Q: What does r²SCAN with HSE06 band edges give for substitutional N on the O site in BaCO3 in Pmmn (4e (0.25, 0.55, 0.63), under optimal growth conditions for forming this defect)?
A: The formation energy with Fermi level at valence band top (charge +1) is 1.64 eV, the formation energy with Fermi level at valence band top (charge 0) is 2.09 eV and the formation energy with Fermi level at valence band top (charge -1) is 4.91 eV.

Q: What does r2SCAN give for Ta3Ti3In2 in I4mm?
A: The bulk modulus is 136 GPa.